DFT results

rhombohedral intermetallic Sc4Pd2AgZn [R-3m, #166] by r2SCAN → wavelength (dip in reflectance) 480 nm, reflectance (dip in reflectance) 26 %